Within r2SCAN, GaIn$_{4}$BAs$_{6}$ (Cm, monoclinic) is found to have a unit cell volume of 594.5 Å³, a number of atoms in the cell of 24 and a volume per atom of 24.77 Å³.
rock-salt KF was studied in r2SCAN, where its unit cell volume (8 atoms) equals 150.4 Å³.
HfO2 (Pca21) was studied in PET-OMAD-S (machine-learned potential), where its unit cell volume equals 131.1 Å³, its number of formula units Z equals 4 and its volume per atom equals 10.92 Å³.
C15 ScAl$_{2}$ (Fd$\bar{3}$m, cubic) was studied in r2SCAN, where its unit cell volume (Z = 8) equals 431.5 Å³.
Cu$_{2}$AlGe$_{2}$Si$_{2}$BAs$_{8}$ (P$\bar{4}$, tetragonal) was studied in HSE06, where its unit cell volume (Z = 1) equals 326.4 Å³ and its volume per atom equals 20.40 Å³.
V$_{4}$NF$_{5}$ (I4$_{1}$/amd, tetragonal) was studied in r2SCAN+U, where its unit cell volume (40 atoms) equals 482.4 Å³ and its volume per atom equals 12.06 Å³.
RbCdBr$_{3}$ (Pnma, orthorhombic) was studied in r2SCAN+rVV10, where its unit cell volume (20 atoms) equals 614.8 Å³ and its volume per atom equals 30.74 Å³.
Within r2SCAN+rVV10, Sb2Sr2CaFe2O8 (I4/mmm) (remark: doubtful) is found to have a unit cell volume (30 atoms) of 419.5 Å³ and a volume per atom of 13.98 Å³.
Within r2SCAN, Lu$_{4}$B$_{3}$C$_{4}$ (P$\bar{1}$, triclinic) is found to have a unit cell volume (11 atoms) of 137.8 Å³.
Within r2SCAN+rVV10, La6RuBi3Se2 (C2/m) is found to have a unit cell volume of 766.3 Å³, a number of atoms in the cell of 24 and a volume per atom of 31.93 Å³.
Within r2SCAN+rVV10, SrZr2Se4 (Cmcm) is found to have a unit cell volume of 685.7 Å³ and a number of formula units Z of 4.
Within r2SCAN, Mo3GaC2 (P63/mmc) is found to have a unit cell volume (Z = 4) of 290.6 Å³.
TlPbRhF$_{6}$ (P$\bar{3}$1c, trigonal) was studied in r2SCAN, where its unit cell volume (18 atoms) equals 340.7 Å³.
Within HSE06, LaPd$_{2}$Cd (R$\bar{3}$m, rhombohedral) is found to have a unit cell volume (hexagonal axes) of 267.1 Å³ and a number of atoms in the cell of 12.
Within MACE-MPA-0 (machine-learned potential), LiC$_{2}$O$_{2}$ (C2/m, monoclinic) is found to have a unit cell volume (Z = 4) of 234.8 Å³ and a volume per atom of 11.74 Å³.
Within PBEsol, ordered Mg$_{0.2}$Cd$_{0.8}$O (I$\bar{4}$m2, tetragonal) is found to have a unit cell volume of 306.5 Å³, a number of atoms in the cell of 20 and a volume per atom of 15.33 Å³.
Within r2SCAN+rVV10, MgWN$_{2}$ (R$\bar{3}$m, rhombohedral) is found to have a unit cell volume (hexagonal axes) of 117.4 Å³ and a number of atoms in the cell of 12.
Within HSE06, CaRu2Zn2B (P4/mmm) is found to have a unit cell volume of 95.28 Å³ and a number of formula units Z of 1.
Within rev-vdW-DF2, ZrMo$_{2}$O$_{8}$ (P$\bar{3}$m1, trigonal) is found to have a unit cell volume (11 atoms) of 181.3 Å³.
LaFeGe2O7 (P3221) was studied in r2SCAN+U, where its unit cell volume (66 atoms) equals 915.4 Å³ and its volume per atom equals 13.87 Å³.
Laves phase KBi$_{2}$ was studied in MACE-MPA-0 (machine-learned potential), where its unit cell volume (24 atoms) equals 883.9 Å³.
stibioclaudetite (SbAsO$_{3}$) was studied in r2SCAN+D4, where its unit cell volume (20 atoms) equals 322.0 Å³.
Mg$_{5}$Zn (P$\bar{6}$m2, hexagonal) was studied in PET-MAD-S 1.6 (machine-learned potential), where its unit cell volume (Z = 1) equals 127.2 Å³.
InN (R3m, rhombohedral) was studied in MACE-MPA-0 (machine-learned potential), where its unit cell volume (hexagonal axes, 30 atoms) equals 486.1 Å³ and its volume per atom equals 16.20 Å³.
Within GFN1-xTB (tight binding), LiAg$_{7}$ (Fm$\bar{3}$m, cubic) is found to have a unit cell volume (32 atoms) of 589.2 Å³ and a volume per atom of 18.41 Å³.
SiC$_{7}$ (P$\bar{4}$3m, cubic) was studied in GFN1-xTB (tight binding), where its unit cell volume (8 atoms) equals 55.69 Å³.
Within mBEEF, CsY2Br7 (Cmmm) is found to have a unit cell volume of 743.2 Å³, a number of atoms in the cell of 20 and a volume per atom of 37.16 Å³.
Within LDA, Zr$_{2}$MoRu (Fm$\bar{3}$m, cubic) is found to have a unit cell volume (Z = 4) of 271.9 Å³ and a volume per atom of 16.99 Å³.
trigonal BaSi$_{2}$ was studied in PET-OMAD-S (machine-learned potential), where its unit cell volume equals 73.72 Å³ and its number of atoms in the cell equals 3.
ordered Sn$_{0.2}$Ge$_{0.7}$Si$_{0.1}$ (P1, triclinic) was studied in MACE-MPA-0 (machine-learned potential), where its unit cell volume (10 atoms) equals 250.3 Å³.
Ta$_{3}$CN$_{2}$ (Amm2, orthorhombic) was studied in rev-vdW-DF2, where its unit cell volume (12 atoms) equals 138.6 Å³.
VMn2 (P-3m1) was studied in PBEsol, where its unit cell volume equals 33.83 Å³, its number of atoms in the cell equals 3 and its volume per atom equals 11.28 Å³.